Simulation summary

Q: What does r²SCAN give for the Cu$_5$Si$_2$(111) surface (space group C2/m, No. 12)?
A: The work function is 4.69 eV.

Q: What does r2SCAN+U give for Ca$_2$V(HPO$_4$)$_2$(PO$_4$)·H$_2$O (space group C2/c, No. 15)?
A: The average vanadium spin moment with its induced spin polarisation included is 2 μB.